Simulation summary

Formula & Symmetry & System & Method & Remark & Result \\
\hline
Sc10Sn3Bi3 & No. 189 & - & DFT-r2SCAN & - & calculated band gap with spin-orbit coupling 0.00 eV \\
SbB3O6 & No. 5 & - & DFT-r2SCAN & - & highest phonon frequency 1530 cm-1; highest longitudinal phonon frequency at gamma 1530 cm-1; mean phonon frequency 612 cm-1; Debye temperature of the mean phonon frequency 1174 K; widest phonon gap 82 cm-1; zero point energy 113.8 meV/atom \\
CoCr(BO3)2 & No. 148 & - & r2SCAN+U & - & density 4.57 g/cm³; energy above competing phases 30 meV/atom \\
Hf2TiPd4As4 & No. 1 & Zr dopant on a Hf site (15-fold site), substituted fraction x = 1/6 & revTPSS & doubtful: it includes the strain energy of another functional's geometry & substitution energy -0.28 eV \\
Na2InAsTe4 & No. 10 & - & r2SCAN+rVV10 & - & volume 28.9 Å³/atom \\
α-PbO2-type magnesium fluoride & - & interstitial F & r2SCAN with HSE06 band edges & - & unpaired electrons (charge +1) 0.00; unpaired electrons (charge 0) 1; unpaired electrons (charge -1) 0.00 \\
K6AuI5 & No. 12 & - & r2SCAN+rVV10 & - & mean Bader basin volume (K) 22.7 Å³; mean Bader basin volume (Au) 55.4 Å³; mean Bader basin volume (I) 62.0 Å³ \\
ordered Ba1.5Sr0.5SiS4 & No. 5 & - & DFT-HSE06 & - & volume 27.8 Å³/atom \\
KPu4S8 & No. 12 & - & r2SCAN+rVV10 & - & net magnetic moment 1.31 μB/atom \\
In(HF2)F2 & No. 15 & - & r2SCAN+rVV10 & - & calculated band gap 5.14 eV \\
C28H24N2O4S2 & No. 2 & - & r2SCAN+rVV10 & - & hole mass (along b) 1.1 m_e \\
VMnFe2 & No. 123 & - & DFT-r2SCAN & - & quadrupole coupling size (Mn) 9.99 MHz; highest NQR line (Mn) 3.00 MHz; field gradient Vzz (Fe) 4.62 ×10²¹ V/m²; field gradient's asymmetry (Fe) 0.80 \\
Sr2Pd2Ag & No. 15 & - & DFT-r2SCAN & - & permittivity at 633 nm (ε1) -2.3; permittivity at 633 nm (ε2) 12 \\
Cu2CdGeTeSe3 & Cm & - & r2SCAN+rVV10 & - & calculated band gap 0.12 eV \\
ML MoTe2 in contact with Ru (10-10) & - & - & r2SCAN+rVV10 & - & unrelaxed work of separation 1.82 J/m²; spacing 2.24 Å; work function of the contact 4.83 eV; change of vacuum level on adding the sheet -0.457 eV \\
CaBi2Te4 & No. 166 & - & r2SCAN+rVV10 & - & mean Bader basin volume (Ca) 14.8 Å³; mean Bader basin volume (Bi) 27.1 Å³; mean Bader basin volume (Te) 43.0 Å³ \\
LiPb2SbS4 & No. 74 & - & DFT-r2SCAN & - & interband ε2 (3 eV) 16; interband ε2 (5 eV) 8.9 \\
ordered FeSn0.5Ge0.5 & No. 71 & - & PBEsol+DMFT & - & largest lasting moment of a d shell in the paramagnet 0.351 μB; largest instantaneous moment of a d shell 1.730 μB; mass enhancement of the quasiparticles 1.646 \\
In7N2PAs4 & No. 44 & - & DFT-r2SCAN & - & lattice constant a 4.089 Å; lattice constant b 4.091 Å; lattice constant c 39.79 Å \\
Mn2GeC & No. 194 & (10-12) face & DFT-r2SCAN & - & work function 4.12 eV \\
C2H6FeO6 & No. 14 & - & DFT-HSE06 & - & sizes of the largest moments within atomic spheres (Fe) 3.49 μB \\
ScCo2GeC & No. 63 & - & DFT-r2SCAN & - & mean Bader basin volume (Sc) 10.3 Å³; mean Bader basin volume (Co) 12.1 Å³; mean Bader basin volume (Ge) 15.6 Å³; mean Bader basin volume (C) 12.4 Å³ \\
film of Ba2ZnN2 (101) on InSe (0001) (P-6m2) & - & - & r2SCAN+rVV10 & - & work of separation 0.464 J/m²; shortest distance across 3.42 Å; interface dipole -2.87 eV \\
Ca2Al2SnSi6O18(OH)2·2H2O & No. 14 & - & DFT-r2SCAN & - & electrons per atom (filled shells, Al 3p) 0.7; band centre from the valence band top (filled shells, Al 3p) -3.59 eV; electrons per atom (filled shells, Sn 5s) 0.6; band centre from the valence band top (filled shells, Sn 5s) -6.76 eV; electrons per atom (filled shells, Sn 5p) 0.9; band centre from the valence band top (filled shells, Sn 5p) -4.15 eV \\